HSE06 with spin-orbit coupling run on La3TeI7 in P3m1, No. 156 finished: spin splitting at the conduction edge in HSE06 = 0.000 meV, band gap with spin-orbit coupling in HSE06 = 2.83 eV, share of the valence edge's spins on one axis in HSE06 = 50 %, spin splitting at the valence edge in HSE06 = 29 meV, linear coefficient of the valence edge's spin splitting in HSE06 = 0.29 eV Å, Rashba coefficient of the conduction edge in HSE06 = 0.01 eV Å